L12 Pt3Ti [Pm-3m], Gd replacing Ti, on 1 of 8 sublattice sites by PBEsol → ΔE_sub -0.4 eV
monoclinic Cd5O6Zn(010) slab [C2/m], 9.8 Å slab by SevenNet-0 (machine-learned potential) → surface formation energy 1.0 J m-2